With r2SCAN with HSE06's shift, we obtain for amorphous Si51H49 at 1.760 g/cm³ (remark: a learned potential made the glass; this method failed a lab check: refractive index) a n (λ = 633 nm) of 2.862.
With r²SCAN, we obtain for Ni4AlSi (C2/m) a N_3d(E_F) of Ni in states/(eV·Ni atom) of 0.59, a N_3p(E_F) of Al in states/(eV·Al atom) of 0.24 and a N_3p(E_F) of Si in states/(eV·Si atom) of 0.26.
With r²SCAN, we obtain for Cu2FeSnS4 (P-42m) a Pugh's ratio B/G of 2.54, a speed of sound (longitudinal) of 5.08 km s⁻¹, a v_t of 2.58 km s⁻¹, a mean sound speed of 2.89 km s⁻¹, a T_D of 319 K and a minimal lattice thermal conductivity (k_min) of 0.78 W m-1 K-1.
Calculations on Sn4Si7C (P3m1) with r²SCAN yield a cell length a of 4.026 Å, a c-axis lattice parameter of 19.86 Å, a volumetric mass density of 4.071 g/cm3 and an average nearest-neighbor distance of 2.390 Å.
With r²SCAN, we obtain for NaLiCO3 (P1) an electron effective mass at 4° from the a axis of 0.64 mₑ and a m_e* perpendicular to that axis of 0.88 mₑ.
Calculations on a S_i center in defect chalcopyrite ZnGa2S4 (I-4) with r2SCAN with HSE06 band edges yield an ε(2+/+) − E_v of 0.83 eV, an E_c − ε(2+/+) of 2.71 eV, an ε(+/0) − E_v of 0.87 eV, an E_c − ε(+/0) of 2.68 eV, an ε(0/2-) − E_v of 3.26 eV and an E_c − ε(0/2-) of 0.28 eV.
With r²SCAN, we obtain for Ca3Ga2Al9 (Immm) (remark: metallic, and in good metals electrons carry most of the heat) a Pugh's ratio B/G of 1.87, a speed of sound (longitudinal) of 5.89 km s⁻¹, a v_t of 3.29 km s⁻¹, a mean sound speed of 3.66 km s⁻¹, a T_D of 401 K and a minimal lattice thermal conductivity (k_min) of 0.94 W m-1 K-1.
Calculations on HfGeTe4 (Cmc2_1) with r2SCAN+SOC (remark: The undoped crystal's own electrons and holes change the coefficient by 10 μV/K or more up to 10¹⁸ per cm³ at 600 K and up to 10¹⁹ at 900 K, and the second set's often at heavier doping and lower temperature too. Those values hang on the gap, and on giving electrons and holes the same relaxation time. r2SCAN usually makes a gap too narrow. HSE06 gives these bands a gap of 0.64 eV) yield an undoped conductivity σ divided by scattering time τ at 300 K of 0.00058 ×10¹⁸ per Ω m s, an undoped conductivity σ divided by scattering time τ at 600 K of 0.080 ×10¹⁸ per Ω m s and an undoped conductivity σ divided by scattering time τ at 900 K of 0.54 ×10¹⁸ per Ω m s.
Calculations on Sc2Ta3Ge4 (P2_1/c) with r²SCAN yield an EFG V_zz (Sc) of 1.28 ×10²¹ V/m², an EFG asymmetry parameter η at the Sc site of 0.73, a size of the Sc NMR quadrupolar coupling C_Q of 6.81 MHz and a highest zero-field quadrupole resonance frequency of the Sc nuclei of 1.38 MHz.
Calculations on MgRh5Al4 (P4/mmm) with r²SCAN yield a modulus of rigidity (G) of 113 GPa, a modulus of elasticity in tension of 283 GPa, a ν of 0.25, a volumetric mass density of 7.97 g/cm3, a K of 190 GPa and a universal elastic anisotropy (A_U) of 0.00.
Calculations on Rb3PrTb2S6 (C2/m) with HSE (remark: 4f levels left out) yield a calculated direct band gap of 3.50 eV.
With r2SCAN with HSE06 band edges, we obtain for Li on Ca's site in Sr6CaZr(BO3)6 (R-3) (remark: further charges may be stable) an ε(+/-) − E_v of 0.90 eV and an E_c − ε(+/-) of 5.18 eV.